Formula & Symmetry & System & Method & Result \\
\hline
GaB$_{2}$N$_{2}$P & P3m1 & - & GGA-PBEsol & lowest optical phonon at the zone centre (negative if imaginary) 144.5 cm⁻¹ \\
ordered Sc$_{0.5}$Al$_{0.5}$N & R3m & -0.8% uniaxial strain along [1-100] & PBEsol on HSE06 bands + SOC & electron mobility at 300 K (mean over directions) 34.34 cm²/(V s); electron mobility at 300 K (along the stress) 27.52 cm²/(V s); electron mobility at 300 K (across the stress, on average) 37.76 cm²/(V s) \\